{"compound": "HfN", "space_group": "P63/mmc", "method": "PBE", "volume of the unit cell (Z = 2) [Å³]": 46.46, "volume per atom [Å³]": 11.62}